According to r2SCAN+U, Sr6Mn5O15 in R32 has a constant-volume heat capacity (Cv, 50 K) of 96 J/(mol K), a constant-volume heat capacity (Cv, 100 K) of 234 J/(mol K), a constant-volume heat capacity (Cv, 200 K) of 416 J/(mol K), a constant-volume heat capacity (Cv, 298 K) of 512 J/(mol K), a constant-volume heat capacity (Cv, 600 K) of 608 J/(mol K) and a constant-volume heat capacity (Cv, 1000 K) of 632 J/(mol K). At the r2SCAN+rVV10 level, Cu2HgSiTe3Se in Cm shows a constant-volume heat capacity (Cv, 50 K) of 85.6 J/(mol K), a constant-volume heat capacity (Cv, 100 K) of 142.4 J/(mol K), a constant-volume heat capacity (Cv, 200 K) of 178.4 J/(mol K), a constant-volume heat capacity (Cv, 298 K) of 189.6 J/(mol K), a constant-volume heat capacity (Cv, 600 K) of 196.8 J/(mol K) and a constant-volume heat capacity (Cv, 1000 K) of 198.4 J/(mol K). According to DFT-r2SCAN, CaAg2F8 in I422 has a constant-volume heat capacity (Cv, 50 K) of 56 J/(mol K), a constant-volume heat capacity (Cv, 100 K) of 124 J/(mol K), a constant-volume heat capacity (Cv, 200 K) of 199 J/(mol K), a constant-volume heat capacity (Cv, 298 K) of 232 J/(mol K), a constant-volume heat capacity (Cv, 600 K) of 262 J/(mol K) and a constant-volume heat capacity (Cv, 1000 K) of 270 J/(mol K). At the DFT-r2SCAN level, Zn2Ge3O8 in C2/m shows a constant-volume heat capacity (Cv, 50 K) of 25 J/(mol K), a constant-volume heat capacity (Cv, 100 K) of 81 J/(mol K), a constant-volume heat capacity (Cv, 200 K) of 176 J/(mol K), a constant-volume heat capacity (Cv, 298 K) of 234 J/(mol K), a constant-volume heat capacity (Cv, 600 K) of 296 J/(mol K) and a constant-volume heat capacity (Cv, 1000 K) of 313 J/(mol K). According to DFT-r2SCAN, IrP2 in P21/c has a constant-volume heat capacity (Cv, 50 K) of 7.2 J/(mol K), a constant-volume heat capacity (Cv, 100 K) of 24.3 J/(mol K), a constant-volume heat capacity (Cv, 200 K) of 49.8 J/(mol K), a constant-volume heat capacity (Cv, 298 K) of 61.2 J/(mol K), a constant-volume heat capacity (Cv, 600 K) of 71.1 J/(mol K) and a constant-volume heat capacity (Cv, 1000 K) of 73.5 J/(mol K). At the DFT-r2SCAN level, La3MnInS7 in P63 shows a constant-volume heat capacity (Cv, 50 K) of 86 J/(mol K), a constant-volume heat capacity (Cv, 100 K) of 181 J/(mol K), a constant-volume heat capacity (Cv, 200 K) of 257 J/(mol K), a constant-volume heat capacity (Cv, 298 K) of 278 J/(mol K), a constant-volume heat capacity (Cv, 600 K) of 294 J/(mol K) and a constant-volume heat capacity (Cv, 1000 K) of 298 J/(mol K). At the DFT-r2SCAN level, α-TiAu shows a constant-volume heat capacity (Cv, 50 K) of 16.6 J/(mol K), a constant-volume heat capacity (Cv, 100 K) of 32.2 J/(mol K), a constant-volume heat capacity (Cv, 200 K) of 43.8 J/(mol K), a constant-volume heat capacity (Cv, 298 K) of 47.0 J/(mol K), a constant-volume heat capacity (Cv, 600 K) of 49.2 J/(mol K) and a constant-volume heat capacity (Cv, 1000 K) of 49.6 J/(mol K). At the r2SCAN+U level, Y2CoTiO6 in P21/c shows a constant-volume heat capacity (Cv, 50 K) of 24 J/(mol K), a constant-volume heat capacity (Cv, 100 K) of 76 J/(mol K), a constant-volume heat capacity (Cv, 200 K) of 156 J/(mol K), a constant-volume heat capacity (Cv, 298 K) of 196 J/(mol K), a constant-volume heat capacity (Cv, 600 K) of 234 J/(mol K) and a constant-volume heat capacity (Cv, 1000 K) of 243 J/(mol K). At the DFT-r2SCAN level, Zn2TiF8 in C2/m shows a constant-volume heat capacity (Cv, 50 K) of 42 J/(mol K), a constant-volume heat capacity (Cv, 100 K) of 111 J/(mol K), a constant-volume heat capacity (Cv, 200 K) of 194 J/(mol K), a constant-volume heat capacity (Cv, 298 K) of 229 J/(mol K), a constant-volume heat capacity (Cv, 600 K) of 261 J/(mol K) and a constant-volume heat capacity (Cv, 1000 K) of 270 J/(mol K). According to DFT-r2SCAN, MgAs2O4 in P42/mbc has a constant-volume heat capacity (Cv, 50 K) of 21.0 J/(mol K), a constant-volume heat capacity (Cv, 100 K) of 53.9 J/(mol K), a constant-volume heat capacity (Cv, 200 K) of 103.6 J/(mol K), a constant-volume heat capacity (Cv, 298 K) of 131.6 J/(mol K), a constant-volume heat capacity (Cv, 600 K) of 161.0 J/(mol K) and a constant-volume heat capacity (Cv, 1000 K) of 169.4 J/(mol K). According to r2SCAN+rVV10, tetragonal thallium indium ditelluride (TlInTe2) in I4/mcm has a constant-volume heat capacity (Cv, 50 K) of 64.4 J/(mol K), a constant-volume heat capacity (Cv, 100 K) of 86.4 J/(mol K), a constant-volume heat capacity (Cv, 200 K) of 96.0 J/(mol K), a constant-volume heat capacity (Cv, 298 K) of 98.0 J/(mol K), a constant-volume heat capacity (Cv, 600 K) of 99.2 J/(mol K) and a constant-volume heat capacity (Cv, 1000 K) of 99.6 J/(mol K). According to r2SCAN+rVV10, MgSb2Te4 in R-3m has a constant-volume heat capacity (Cv, 50 K) of 93.8 J/(mol K), a constant-volume heat capacity (Cv, 100 K) of 143.5 J/(mol K), a constant-volume heat capacity (Cv, 200 K) of 165.2 J/(mol K), a constant-volume heat capacity (Cv, 298 K) of 170.1 J/(mol K), a constant-volume heat capacity (Cv, 600 K) of 173.6 J/(mol K) and a constant-volume heat capacity (Cv, 1000 K) of 174.3 J/(mol K). At the DFT-r2SCAN level, brenkite (Ca2(CO3)F2) shows a constant-volume heat capacity (Cv, 50 K) of 24.0 J/(mol K), a constant-volume heat capacity (Cv, 100 K) of 70.4 J/(mol K), a constant-volume heat capacity (Cv, 200 K) of 121.6 J/(mol K), a constant-volume heat capacity (Cv, 298 K) of 144.8 J/(mol K), a constant-volume heat capacity (Cv, 600 K) of 176.0 J/(mol K) and a constant-volume heat capacity (Cv, 1000 K) of 188.8 J/(mol K). According to r2SCAN+U, MgMn2O4 in Imma has a constant-volume heat capacity (Cv, 50 K) of 9.8 J/(mol K), a constant-volume heat capacity (Cv, 100 K) of 37.8 J/(mol K), a constant-volume heat capacity (Cv, 200 K) of 95.9 J/(mol K), a constant-volume heat capacity (Cv, 298 K) of 128.8 J/(mol K), a constant-volume heat capacity (Cv, 600 K) of 161.0 J/(mol K) and a constant-volume heat capacity (Cv, 1000 K) of 169.4 J/(mol K). According to r2SCAN+rVV10, Y2GeTe4 in C2/m has a constant-volume heat capacity (Cv, 50 K) of 91.7 J/(mol K), a constant-volume heat capacity (Cv, 100 K) of 143.5 J/(mol K), a constant-volume heat capacity (Cv, 200 K) of 165.9 J/(mol K), a constant-volume heat capacity (Cv, 298 K) of 170.8 J/(mol K), a constant-volume heat capacity (Cv, 600 K) of 173.6 J/(mol K) and a constant-volume heat capacity (Cv, 1000 K) of 174.3 J/(mol K). According to DFT-r2SCAN, MgHfWO6 in P42nm has a constant-volume heat capacity (Cv, 50 K) of 23.4 J/(mol K), a constant-volume heat capacity (Cv, 100 K) of 63.0 J/(mol K), a constant-volume heat capacity (Cv, 200 K) of 129.6 J/(mol K), a constant-volume heat capacity (Cv, 298 K) of 167.4 J/(mol K), a constant-volume heat capacity (Cv, 600 K) of 206.1 J/(mol K) and a constant-volume heat capacity (Cv, 1000 K) of 217.8 J/(mol K). According to r2SCAN+rVV10, BiSe2 in C2/m has a constant-volume heat capacity (Cv, 50 K) of 38.1 J/(mol K), a constant-volume heat capacity (Cv, 100 K) of 59.1 J/(mol K), a constant-volume heat capacity (Cv, 200 K) of 69.9 J/(mol K), a constant-volume heat capacity (Cv, 298 K) of 72.6 J/(mol K), a constant-volume heat capacity (Cv, 600 K) of 74.4 J/(mol K) and a constant-volume heat capacity (Cv, 1000 K) of 74.7 J/(mol K). At the DFT-r2SCAN level, rubidium peroxide (Rb2O2) in Immm shows a constant-volume heat capacity (Cv, 50 K) of 34.8 J/(mol K), a constant-volume heat capacity (Cv, 100 K) of 63.2 J/(mol K), a constant-volume heat capacity (Cv, 200 K) of 82.8 J/(mol K), a constant-volume heat capacity (Cv, 298 K) of 89.6 J/(mol K), a constant-volume heat capacity (Cv, 600 K) of 96.4 J/(mol K) and a constant-volume heat capacity (Cv, 1000 K) of 98.4 J/(mol K). According to DFT-r2SCAN, kappa-phase Zr9Mo4Fe has a constant-volume heat capacity (Cv, 50 K) of 106 J/(mol K), a constant-volume heat capacity (Cv, 100 K) of 239 J/(mol K), a constant-volume heat capacity (Cv, 200 K) of 315 J/(mol K), a constant-volume heat capacity (Cv, 298 K) of 333 J/(mol K), a constant-volume heat capacity (Cv, 600 K) of 346 J/(mol K) and a constant-volume heat capacity (Cv, 1000 K) of 347 J/(mol K). According to r2SCAN+rVV10, lead sulfide (PbS) in P63mc has a constant-volume heat capacity (Cv, 50 K) of 25.4 J/(mol K), a constant-volume heat capacity (Cv, 100 K) of 38.8 J/(mol K), a constant-volume heat capacity (Cv, 200 K) of 46.4 J/(mol K), a constant-volume heat capacity (Cv, 298 K) of 48.2 J/(mol K), a constant-volume heat capacity (Cv, 600 K) of 49.4 J/(mol K) and a constant-volume heat capacity (Cv, 1000 K) of 49.8 J/(mol K). When PbS (Fm-3m) is measured, the heat capacity is 49.5 J/(mol K) (298 K). At the DFT-r2SCAN level, copper selenate (CuSeO4) in P21/m shows a constant-volume heat capacity (Cv, 50 K) of 19.8 J/(mol K), a constant-volume heat capacity (Cv, 100 K) of 49.8 J/(mol K), a constant-volume heat capacity (Cv, 200 K) of 88.8 J/(mol K), a constant-volume heat capacity (Cv, 298 K) of 110.4 J/(mol K), a constant-volume heat capacity (Cv, 600 K) of 136.2 J/(mol K) and a constant-volume heat capacity (Cv, 1000 K) of 144.0 J/(mol K). According to DFT-r2SCAN, chalcopyrite MgSnP2 has a constant-volume heat capacity (Cv, 50 K) of 21.6 J/(mol K), a constant-volume heat capacity (Cv, 100 K) of 46.8 J/(mol K), a constant-volume heat capacity (Cv, 200 K) of 77.2 J/(mol K), a constant-volume heat capacity (Cv, 298 K) of 88.4 J/(mol K), a constant-volume heat capacity (Cv, 600 K) of 96.8 J/(mol K) and a constant-volume heat capacity (Cv, 1000 K) of 98.8 J/(mol K). According to DFT-r2SCAN, ZnCo2S4 in Fd-3m has a constant-volume heat capacity (Cv, 50 K) of 17.5 J/(mol K), a constant-volume heat capacity (Cv, 100 K) of 62.3 J/(mol K), a constant-volume heat capacity (Cv, 200 K) of 125.3 J/(mol K), a constant-volume heat capacity (Cv, 298 K) of 149.1 J/(mol K), a constant-volume heat capacity (Cv, 600 K) of 168.0 J/(mol K) and a constant-volume heat capacity (Cv, 1000 K) of 172.2 J/(mol K). At the DFT-r2SCAN level, TbRh2Ge2 in I4/mmm shows a constant-volume heat capacity (Cv, 50 K) of 37.5 J/(mol K), a constant-volume heat capacity (Cv, 100 K) of 80.0 J/(mol K), a constant-volume heat capacity (Cv, 200 K) of 109.5 J/(mol K), a constant-volume heat capacity (Cv, 298 K) of 117.5 J/(mol K), a constant-volume heat capacity (Cv, 600 K) of 123.0 J/(mol K) and a constant-volume heat capacity (Cv, 1000 K) of 124.0 J/(mol K).